Simulation summary

We ran PET-OMAD-S (machine-learned potential) on GaAgTe2 in P-4m2 and found that its volume of the unit cell (4 atoms) is 120.4 Å³.

We ran SevenNet-l3i5 (machine-learned potential) on Hf4N2AsSb in P-6m2 (remark: doubtful: it relaxed to a cell whose proportions differ from the given one's by over 8%) and found that its volume of the unit cell (Z = 1) is 128.4 Å³.

When Fe4BiLa3O12 in R3 is calculated with r2SCAN+U, the volume of the unit cell (hexagonal axes, 60 atoms) is 732.0 Å³.

We ran rVV10 on C6H6Br2N2O in P-1 and found that its volume of the unit cell is 402.5 Å³ and its number of formula units Z is 2.

We ran PBEsol on SnSi5Ge6 in P3m1 and found that its volume of the unit cell is 268.1 Å³ and its number of formula units Z is 1.

We ran r2SCAN on MoP in Pnma and found that its volume of the unit cell (Z = 4) is 116.2 Å³.

When Cr2V in Fd-3m is calculated with SevenNet-l3i5 (machine-learned potential), the volume of the unit cell (24 atoms) is 296.7 Å³ and the volume per atom is 12.36 Å³.

We ran r2SCAN+rVV10 on RbKBe2Cl6 in C2/c and found that its volume of the unit cell is 1136 Å³ and its number of atoms in the cell is 40.

When CrYbTeO6 in P21212 is calculated with r2SCAN+U, the volume of the unit cell is 213.7 Å³, the number of formula units Z is 2 and the volume per atom is 11.87 Å³.

When TiNbHf2N2 in Amm2 is calculated with PET-MAD-S 1.6 (machine-learned potential), the volume of the unit cell is 169.3 Å³ and the number of atoms in the cell is 12.

When 6H-SiC in P63mc is calculated with PBEsol+D3(BJ), the volume of the unit cell (12 atoms) is 122.1 Å³.

When Nb2CSi in R-3m is calculated with PET-MAD-S 1.6 (machine-learned potential), the volume of the unit cell (hexagonal axes) is 168.7 Å³ and the number of atoms in the cell is 12.

When HfNiSe4 in P63/mmc is calculated with r2SCAN+rVV10, the volume of the unit cell is 264.7 Å³, the number of formula units Z is 2 and the volume per atom is 22.06 Å³.

We ran r2SCAN+rVV10 on MgCo6P4 in P-6m2 and found that its volume of the unit cell (Z = 1) is 121.4 Å³.

When CsCl-type CoSc is calculated with PET-OMat-S (machine-learned potential), the volume of the unit cell is 30.40 Å³ and the number of atoms in the cell is 2.

When InBNP in P3m1 is calculated with PET-MAD-S 1.6+D3(BJ) (machine-learned potential), the volume of the unit cell (4 atoms) is 54.80 Å³.

When Pd4Te3 in Pm-3m is calculated with PBEsol, the volume of the unit cell is 155.8 Å³ and the number of atoms in the cell is 7.

We ran r2SCAN on CuPt2Pd4Co in P4/mmm and found that its volume of the unit cell is 227.5 Å³ and its number of formula units Z is 2.

We ran rVV10 on In2NP in P-6m2 and found that its volume of the unit cell (4 atoms) is 101.5 Å³ and its volume per atom is 25.38 Å³.

We ran r2SCAN on Ga2Cu9Y in I41/amd and found that its volume of the unit cell (Z = 4) is 652.3 Å³.

When RhRe in Pmma is calculated with r2SCAN, the volume of the unit cell is 112.4 Å³ and the number of atoms in the cell is 8.

When Ba2GeAs2 in P21/c is calculated with r2SCAN, the volume of the unit cell is 636.6 Å³, the number of formula units Z is 4 and the volume per atom is 31.83 Å³.

When Pt3Ir3Nb2 in Fmmm is calculated with AM05, the volume of the unit cell is 478.9 Å³ and the number of formula units Z is 4.

When Cu2MgSe2 in P-3m1 is calculated with HISS+SOC, the volume of the unit cell (5 atoms) is 89.82 Å³ and the volume per atom is 17.96 Å³.

When Fe2Sb3 in R-3c is calculated with PBEsol, the volume of the unit cell (hexagonal axes, Z = 6) is 562.5 Å³ and the volume per atom is 18.75 Å³.

When CrSc2ZnO6 in C2/c is calculated with r2SCAN+U, the volume of the unit cell (Z = 8) is 922.4 Å³.

We ran PBE on MgZn3S2Te2 in P3m1 and found that its volume of the unit cell is 203.9 Å³ and its number of formula units Z is 1.

When testibiopalladite (PdSbTe) is calculated with r2SCAN, the volume of the unit cell is 288.7 Å³ and the number of formula units Z is 4.

When AlMg in R-3m is calculated with PBE, the volume of the unit cell (hexagonal axes) is 118.5 Å³, the number of formula units Z is 3 and the volume per atom is 19.75 Å³.

When Hf2PbBaO6 in P4/mmm is calculated with r2SCAN, the volume of the unit cell (10 atoms) is 143.4 Å³.

We ran r2SCAN+D3(BJ) on WNbSe3Te in P3m1 and found that its volume of the unit cell (Z = 1) is 134.4 Å³.

When PdSr4O6 in R-3c is calculated with MACE-MPA-0 (machine-learned potential), the volume of the unit cell (hexagonal axes) is 1006 Å³, the number of atoms in the cell is 66 and the volume per atom is 15.24 Å³.